Computed values

According to SCAN, rhombohedral InBN2 (R3m) has a conventional cell volume (hexagonal axes, Z = 3) of 126.4 Å³ and a volume per atom of 10.53 Å³.
At the PBE+D3(BJ) level, rhombohedral Hg2PI (R3m) shows a unit-cell volume (hexagonal axes) of 381.2 Å³ and a number of formula units Z of 3.
According to DFT (PBE), cubic AgO2 (Fd-3m) has a volume of the unit cell (48 atoms) of 756.5 Å³ and a volume per atom of 15.76 Å³.
At the DFT (PBEsol) level, Co4SSe3 (Pmn21) shows a cell volume V (16 atoms) of 242.2 Å³.
According to DFT (r2SCAN), rhombohedral AgVF6 (R-3) has a conventional cell volume (hexagonal axes, Z = 3) of 333.6 Å³.
At the DFT (PBE) level, monoclinic HfZrSi2O8 (Pm) shows a volume of the unit cell of 125.3 Å³, a number of formula units Z of 1 and a volume per atom of 10.44 Å³.
According to PET-OMAD-S (machine-learned potential), gamma-TaNO has a unit cell volume of 321.2 Å³ and a number of formula units Z of 8.
At the DFT (PBE) level, trigonal Cd3Zn3S5Te (P3m1) shows a conventional cell volume of 295.2 Å³ and a number of atoms in the cell of 12.
According to r2SCAN+rVV10, tetragonal NdCuSb2 (P4/nmm) has a unit cell volume (8 atoms) of 190.4 Å³.
According to PET-OMat-S (machine-learned potential), BaCaRe2H18 (P-3m1) has a conventional cell volume of 208.6 Å³ and a number of formula units Z of 1.
At the PET-OMAD-S (machine-learned potential) level, 3C-gallium(III) phosphide shows a cell volume V of 160.8 Å³ and a number of formula units Z of 4.
At the SevenNet-l3i5 (machine-learned potential) level, orthorhombic CdMg2SeTe2 (C222) shows a volume of the conventional unit cell of 346.0 Å³ and a number of atoms in the cell of 12.